Formula & Symmetry & Theory & Result & observed \\
\hline
B1 calcium sulphide (CaS) & - & r²SCAN & phonon entropy at 50 K 2.6 J/(mol K); phonon entropy at 100 K 14.0 J/(mol K); phonon entropy at 200 K 38.0 J/(mol K); phonon entropy at 298 K 55.6 J/(mol K); phonon entropy at 600 K 89.0 J/(mol K); phonon entropy at 1000 K 114.2 J/(mol K) & standard entropy 56.5 J/(mol K) (B1, 298 K) \\
TaTiB4 & P6/mmm & r²SCAN & hull distance 11 meV atom⁻¹; cohesive energy per atom 7.16 eV per atom; N(EF) 0.22 per eV per atom; unenhanced Sommerfeld coefficient γ 3.18 mJ/(mol K²); density ρ 8.56 g/cm^3; formation enthalpy with spin-orbit coupling -0.928 eV per atom & - \\
Ga2ZnRu2Mg & P-3m1 & PBEsol+DMFT & Sommerfeld coefficient γ 6.894 mJ/(mol K²) & - \\
CuInTe2 (copper indium telluride) & Pmn21 & r2SCAN+rVV10 & phonon entropy at 50 K 34.0 J/(mol K); phonon entropy at 100 K 78.0 J/(mol K); phonon entropy at 200 K 138.4 J/(mol K); phonon entropy at 298 K 176.4 J/(mol K); phonon entropy at 600 K 244.8 J/(mol K); phonon entropy at 1000 K 295.6 J/(mol K) & CuInTe2 (I-42d): standard entropy 180.8 J/(mol K) (298 K, integrated from measured Cp, low-temperature calorimetry) \\